Calculations on NbWS3Te (P3m1, #156) with PBE+D3(BJ) yield a unit cell volume (6 atoms) of 115.4 Å³.
Calculations on Al2TiSi (I-4m2, #119) with PBE yield a unit cell volume (8 atoms) of 119.3 Å³.
Calculations on hexagonal vanadium disilicide with OFR2 yield a unit cell volume of 112.2 Å³, a number of atoms in the cell of 9 and a volume per atom of 12.46 Å³.
Calculations on ordered Sr0.25Ca0.75O (C2/m, #12) with PBEsol yield a unit cell volume (16 atoms) of 231.1 Å³.
Calculations on ZrSe (P4/nmm, #129) with HSE06 yield a unit cell volume (Z = 2) of 81.45 Å³.
Calculations on Be2Ge2PSbAs2 (C2, #5) with GAM yield a unit cell volume of 342.4 Å³ and a number of formula units Z of 2.
Calculations on stannite copper manganese tin sulfide (I-42m, #121) with PBE yield a unit cell volume (Z = 2) of 330.9 Å³.
With r²SCAN, we obtain for NbTa2C2 (C2/c, #15) a unit cell volume (20 atoms) of 259.2 Å³.
Calculations on Cu2SrB2C (I4/mmm, #139) with r²SCAN yield a unit cell volume (Z = 2) of 147.7 Å³.
Calculations on Pb2TiBeSr (P4/nmm, #129) with PBE yield a unit cell volume of 249.0 Å³, a number of formula units Z of 2 and a volume per atom of 24.90 Å³.
Calculations on rock salt hafnium nitride (Fm-3m, #225) with LDA yield a unit cell volume (Z = 4) of 89.03 Å³ and a volume per atom of 11.13 Å³.
Calculations on N2S4O2 (P-1, #2) with r2SCAN+rVV10 yield a unit cell volume of 289.3 Å³ and a number of atoms in the cell of 16.